Computed values

1. hafnium palladium nitride Hf₂PdN (Cmcm, orthorhombic), under uniaxial strain of +2% in the [100] direction: MACE-MPA-0 (machine-learned potential) E_strained − E_unstrained 3.920 meV atom⁻¹, tension-positive uniaxial stress 4.178 GPa
2. Ca6HfS8 (Fm-3m), +1.5% uniaxial strain along [111]: MACE-MPA-0 (machine-learned potential) E_strained − E_unstrained 1.238 meV atom⁻¹, tension-positive uniaxial stress 1.089 GPa
3. ordered Mg₀.₂₅Zn₀.₂₅Hg₀.₅Te (I4̄2m, tetragonal), (001) biaxial strain, ε = +1%: GGA-PBEsol E_strained − E_unstrained 0.840 meV atom⁻¹, half-trace of the in-plane stress tensor (compression negative) 0.420 GPa
4. Ti₂CuAl intermetallic (P2₁/m, monoclinic), under uniaxial strain of +1.2% in the [100] direction: PET-MAD-S 1.6 (machine-learned potential) E_strained − E_unstrained 0.433 meV atom⁻¹, tension-positive uniaxial stress 0.766 GPa
5. 1T-HfS₂ (P3̄m1, trigonal), (0001) biaxial strain, ε = +1.5%: DFT-LDA E_strained − E_unstrained 4.611 meV atom⁻¹, half-trace of the in-plane stress tensor (compression negative) 2.505 GPa
6. ordered Cd₀.₂₅Hg₀.₇₅Te (Amm2, orthorhombic), applied [001]–[100] shear of +3.6%: HSE12 (remark: doubtful: the result may have an error that comes from the set-up or the analysis) E_strained − E_unstrained 4.199 meV atom⁻¹, shearing stress (τ) 0.950 GPa
7. wurtzite BeO, applied [112̄0]–[0001] shear of +1.8%: r2SCAN+rVV10 E_strained − E_unstrained 1.021 meV atom⁻¹, shearing stress (τ) 2.637 GPa
8. MgCdTe2 (P-4m2), -1.2% biaxial strain in the (001) plane: AM05 E_strained − E_unstrained 1.202 meV atom⁻¹, half-trace of the in-plane stress tensor (compression negative) -0.479 GPa